| compound | space group | method | result |
|---|---|---|---|
| MgVIr2 | P4/mmm | r2SCAN | electric field gradient (EFG) Vzz at magnesium nuclei -0.25 ×10²¹ V/m²; electric field gradient asymmetry η at the magnesium nucleus 0.00; Mg NQCC (absolute value) 1.21 MHz; highest NQR transition frequency for Mg 0.364 MHz; electric field gradient (EFG) Vzz at vanadium nuclei 0.05 ×10²¹ V/m²; electric field gradient asymmetry η at the vanadium nucleus 0.00 |
| Sr6Bi2PI3 | C2/m | r²SCAN+rVV10 | electric field gradient (EFG) Vzz at bismuth nuclei 12.5 ×10²¹ V/m²; electric field gradient asymmetry η at the bismuth nucleus 0.01; Bi NQCC (absolute value) 127 MHz; highest NQR transition frequency for Bi 21.2 MHz; electric field gradient (EFG) Vzz at phosphorus nuclei 1.61 ×10²¹ V/m²; electric field gradient asymmetry η at the phosphorus nucleus 0.01 |
| Cs2Ag2Ni(SCN)6·2H2O | P21/c | r²SCAN+rVV10 | electric field gradient (EFG) Vzz at nickel nuclei 4.42 ×10²¹ V/m²; electric field gradient asymmetry η at the nickel nucleus 0.22; Ni NQCC (absolute value) 17.3 MHz; highest NQR transition frequency for Ni 8.72 MHz; electric field gradient (EFG) Vzz at oxygen nuclei -12.8 ×10²¹ V/m²; electric field gradient asymmetry η at the oxygen nucleus 0.77 |
| BaAg2P2 (barium silver phosphide) | I4/mmm | r2SCAN | electric field gradient (EFG) Vzz at phosphorus nuclei 10.2 ×10²¹ V/m²; electric field gradient asymmetry η at the phosphorus nucleus 0.00 |
| Fr2KCuF6 (francium potassium copper fluoride) | Fm-3m | r2SCAN | electric field gradient (EFG) Vzz at francium nuclei 0.00 ×10²¹ V/m²; electric field gradient (EFG) Vzz at potassium nuclei 0.006 ×10²¹ V/m²; electric field gradient asymmetry η at the potassium nucleus 0.00; K NQCC (absolute value) 0.0094 MHz; highest NQR transition frequency for K 0.0047 MHz; electric field gradient (EFG) Vzz at copper nuclei 0.00 ×10²¹ V/m² |
| intermetallic Mo2Rh9Zn | P4/mmm | r2SCAN | electric field gradient (EFG) Vzz at molybdenum nuclei 1.17 ×10²¹ V/m²; electric field gradient asymmetry η at the molybdenum nucleus 0.00; Mo NQCC (absolute value) 0.622 MHz; highest NQR transition frequency for Mo 0.187 MHz; electric field gradient (EFG) Vzz at zinc nuclei 1.52 ×10²¹ V/m²; electric field gradient asymmetry η at the zinc nucleus 0.00 |
| ordered SrZn2Sn0.5Si1.5 | P-4m2 | r2SCAN | electric field gradient (EFG) Vzz at strontium nuclei 2.61 ×10²¹ V/m²; electric field gradient asymmetry η at the strontium nucleus 0.03; Sr NQCC (absolute value) 19.3 MHz; highest NQR transition frequency for Sr 3.21 MHz; electric field gradient (EFG) Vzz at tin nuclei -19.5 ×10²¹ V/m²; electric field gradient asymmetry η at the tin nucleus 0.00 |
| Ca2TlN | Cmcm | r2SCAN | electric field gradient (EFG) Vzz at thallium nuclei 27.7 ×10²¹ V/m²; electric field gradient asymmetry η at the thallium nucleus 0.11; electric field gradient (EFG) Vzz at nitrogen nuclei 1.72 ×10²¹ V/m²; electric field gradient asymmetry η at the nitrogen nucleus 0.73; N NQCC (absolute value) 0.853 MHz; highest NQR transition frequency for N 0.795 MHz |
| RaHfAs2 (radium hafnium arsenide) | R-3m | r²SCAN+rVV10 | electric field gradient (EFG) Vzz at arsenic nuclei -0.67 ×10²¹ V/m²; electric field gradient asymmetry η at the arsenic nucleus 0.00; As NQCC (absolute value) 5.07 MHz; highest NQR transition frequency for As 2.54 MHz |
| intermetallic Pu2TcAu | P4/mmm | r2SCAN | electric field gradient (EFG) Vzz at technetium nuclei 9.04 ×10²¹ V/m²; electric field gradient asymmetry η at the technetium nucleus 0.00; Tc NQCC (absolute value) 28.2 MHz; highest NQR transition frequency for Tc 4.70 MHz |
| Cu6MnCm4S10 | P-1 | r2SCAN | electric field gradient (EFG) Vzz at manganese nuclei -2.53 ×10²¹ V/m²; electric field gradient asymmetry η at the manganese nucleus 0.80; Mn NQCC (absolute value) 20.2 MHz; highest NQR transition frequency for Mn 5.52 MHz |
| Ti2VC3 (titanium vanadium carbide) | Immm | r2SCAN | electric field gradient (EFG) Vzz at titanium nuclei -0.61 ×10²¹ V/m²; electric field gradient asymmetry η at the titanium nucleus 0.82; Ti NQCC (absolute value) 3.65 MHz; highest NQR transition frequency for Ti 0.725 MHz; electric field gradient (EFG) Vzz at vanadium nuclei -1.17 ×10²¹ V/m²; electric field gradient asymmetry η at the vanadium nucleus 0.29 |
| CoAuSe2 | R-3m | r2SCAN | electric field gradient (EFG) Vzz at cobalt nuclei 4.25 ×10²¹ V/m²; electric field gradient asymmetry η at the cobalt nucleus 0.00; Co NQCC (absolute value) 43.2 MHz; highest NQR transition frequency for Co 9.26 MHz; electric field gradient (EFG) Vzz at selenium nuclei 10.0 ×10²¹ V/m²; electric field gradient asymmetry η at the selenium nucleus 0.00 |
| C8H14CaN4O8S2 | P-1 | r²SCAN+rVV10 | electric field gradient (EFG) Vzz at calcium nuclei -0.57 ×10²¹ V/m²; electric field gradient asymmetry η at the calcium nucleus 0.86; Ca NQCC (absolute value) 0.562 MHz; highest NQR transition frequency for Ca 0.111 MHz |
| Hf4Zn2CN | P-3m1 | r2SCAN | electric field gradient (EFG) Vzz at nitrogen nuclei -0.50 ×10²¹ V/m²; electric field gradient asymmetry η at the nitrogen nucleus 0.00; N NQCC (absolute value) 0.248 MHz; highest NQR transition frequency for N 0.186 MHz |
| intermetallic MnPd3Pt4 | C2/m | r2SCAN | electric field gradient (EFG) Vzz at manganese nuclei 2.95 ×10²¹ V/m²; electric field gradient asymmetry η at the manganese nucleus 0.97; Mn NQCC (absolute value) 23.5 MHz; highest NQR transition frequency for Mn 6.25 MHz |
| intermetallic YNi3Rh2 | Cmmm | r2SCAN | electric field gradient (EFG) Vzz at yttrium nuclei 5.48 ×10²¹ V/m²; electric field gradient asymmetry η at the yttrium nucleus 0.48; electric field gradient (EFG) Vzz at rhodium nuclei -2.86 ×10²¹ V/m²; electric field gradient asymmetry η at the rhodium nucleus 0.02 |
| intermetallic SrCa2Zn2Ga2 | R-3m | r2SCAN | electric field gradient (EFG) Vzz at gallium nuclei 3.83 ×10²¹ V/m²; electric field gradient asymmetry η at the gallium nucleus 0.00; Ga NQCC (absolute value) 15.9 MHz; highest NQR transition frequency for Ga 7.93 MHz |
| Ti3Se4 (titanium selenide) | P63/m | r2SCAN | electric field gradient (EFG) Vzz at titanium nuclei 2.45 ×10²¹ V/m²; electric field gradient asymmetry η at the titanium nucleus 0.44; Ti NQCC (absolute value) 14.6 MHz; highest NQR transition frequency for Ti 3.07 MHz |
| Y3Ir3Si (yttrium iridium silicide) | C2/m | r2SCAN | electric field gradient (EFG) Vzz at silicon nuclei 1.58 ×10²¹ V/m²; electric field gradient asymmetry η at the silicon nucleus 0.19 |
| Chevrel-phase ThMo6S8 | - | r2SCAN | electric field gradient (EFG) Vzz at thorium nuclei -29.6 ×10²¹ V/m²; electric field gradient asymmetry η at the thorium nucleus 0.00; Th NQCC (absolute value) 2226 MHz; highest NQR transition frequency for Th 668 MHz; electric field gradient (EFG) Vzz at molybdenum nuclei 3.14 ×10²¹ V/m²; electric field gradient asymmetry η at the molybdenum nucleus 0.98 |
| CuTi16S32 (copper titanium sulfide) | R3m | r2SCAN | electric field gradient (EFG) Vzz at copper nuclei 0.42 ×10²¹ V/m²; electric field gradient asymmetry η at the copper nucleus 0.00; Cu NQCC (absolute value) 2.24 MHz; highest NQR transition frequency for Cu 1.12 MHz |
| Ba6PdSb2 | P-62m | r²SCAN+rVV10 | electric field gradient (EFG) Vzz at palladium nuclei 11.7 ×10²¹ V/m²; electric field gradient asymmetry η at the palladium nucleus 0.00; Pd NQCC (absolute value) 186 MHz; highest NQR transition frequency for Pd 55.8 MHz; electric field gradient (EFG) Vzz at antimony nuclei -1.61 ×10²¹ V/m²; electric field gradient asymmetry η at the antimony nucleus 0.00 |
| Rb3NiF7 (rubidium nickel fluoride) | P4/mbm | r²SCAN+U | electric field gradient (EFG) Vzz at nickel nuclei -0.81 ×10²¹ V/m²; electric field gradient asymmetry η at the nickel nucleus 0.51; Ni NQCC (absolute value) 3.18 MHz; highest NQR transition frequency for Ni 1.65 MHz |